Simulation summary

BaGa12O19 (P63mc) by DFT-HSE06 => total spin moment per formula unit 0.00 μB
Ag2HgGeTe2S2 (C2) by r2SCAN+rVV10 => total spin moment per formula unit 0.00 μB
Nb2MoSn (P42/mmc) by DFT-r2SCAN => total spin moment per formula unit 0.00 μB
Fe2MnSb (Fm-3m) by DFT-r2SCAN => total spin moment per formula unit 8.30 μB
Tl3ScCr2Se6 (C2/m) by DFT-r2SCAN => total spin moment per formula unit 6.01 μB
cubic perovskite SrTaO3 (Pm-3m) by DFT-PBEsol => total spin moment per formula unit 0.00 μB
LiPrGe2 (Pnma) by DFT-r2SCAN (remark: 4f moments left out) => total spin moment per formula unit 0.00 μB
BaSrMnWO6 (F-43m) by TASK (remark: other calculations of this phase find no net moment) => total spin moment per formula unit 5.0 μB
MgIn9 (P4/mmm) by r2SCAN+rVV10 => total spin moment per formula unit 0.00 μB
Cs2IF (P4/nmm) by DFT-r2SCAN => total spin moment per formula unit 0.00 μB
Na11Zr24N36 (Cm) by DFT-r2SCAN => total spin moment per formula unit 0.00 μB
L21 Ni2MnSn by LDA (VWN) => total spin moment per formula unit 3.96 μB
Eu2RuH6 (Fm-3m) by DFT-r2SCAN => total spin moment per formula unit 14.00 μB
CsRb2U2O7 (Cmcm) by r2SCAN+U => total spin moment per formula unit 1.00 μB
HfBi2 (Pnnm) by r2SCAN+rVV10 => total spin moment per formula unit 0.00 μB
Bi2TeI (R-3m) by r2SCAN+D4 => total spin moment per formula unit 0.00 μB
NaPVO4 (I-4) by OFR2 (remark: another spin order may be lower) => total spin moment per formula unit 3.00 μB
Sc2CoAg (P4/mmm) by r2SCAN+SOC (remark: doubtful; other calculations of this phase find no net moment) => total spin moment per formula unit 0.67 μB
Cs2Pb2O3 (Pmmn) by r2SCAN+rVV10 => total spin moment per formula unit 0.00 μB
NiC4O4·4H2O (C2/c) by r2SCAN+U+rVV10 => total spin moment per formula unit 0.00 μB
K3NbTe4 (I-43m) by r2SCAN+rVV10 => total spin moment per formula unit 0.00 μB
LaRh3CuP (P-6m2) by DFT-r2SCAN => total spin moment per formula unit 0.00 μB
Fe4Co (C2/m) by DFT (LDA) => total spin moment per formula unit 10.98 μB
FeCoMn2 (Fm-3m) by DFT-PBEsol (remark: another spin order may be lower) => total spin moment per formula unit 6.95 μB